Computed values

1. monolayer WSi2N4 on Pd(110): r2SCAN+rVV10 ideal work of separation (unrelaxed) 0.749 J m-2, interface distance d 2.35 Å, contact work function 4.91 eV, vacuum level shift on adding the 2D layer -1.01 eV
2. single-layer HfS$_{2}$ in contact with Ti(11-20): r2SCAN+rVV10 (remark: the sheet didn't stay whole) ideal work of separation (unrelaxed) 3.602 J m-2, interface distance d 1.379 Å, contact work function 3.257 eV, vacuum level shift on adding the 2D layer 1.825 eV